{"formula": "TmAgSn", "sg": "P6_3mc", "xc": "DFT-r2SCAN", "C11 [GPa]": 150, "C12 [GPa]": 75.5, "C13 [GPa]": 41.3, "C33 [GPa]": 125, "C44 [GPa]": 52.7}
{"formula": "Ti2NbAl5", "sg": "I4/mmm", "xc": "DFT-PBEsol", "DOS near E_F (about ±0.2 eV) [states/eV per atom]": 0.622, "VRH shear modulus G [GPa]": 80.17, "E_Hill [GPa]": 198.4, "elastic stiffness constant C11 [GPa]": 193.2, "elastic stiffness constant C12 [GPa]": 100.5, "elastic stiffness constant C13 [GPa]": 85.22}